Computed values

Within HSE06, cubic KAt in Fm-3m is found to have a unit cell volume (8 atoms) of 393.2 Å³.